According to PBEsol+DMFT, Ta3Nb2CN4 [P-6m2] has a Sommerfeld coefficient γ of 5.68 mJ/(mol K²).
At the PBEsol+DMFT level, tetragonal TiIr (uniaxial [001] strain of -2.4%) shows a Sommerfeld coefficient γ of 5.810 mJ/(mol K²).